Simulation summary

1. Ge1 Pb2 Se2 Te1 [C2/m]: LDA (remark: doubtful: it includes the strain energy of another functional's geometry) alloy formation enthalpy from the Immm parent compounds Pb2GeTe3 and Pb2GeSe3 3.711 meV per atom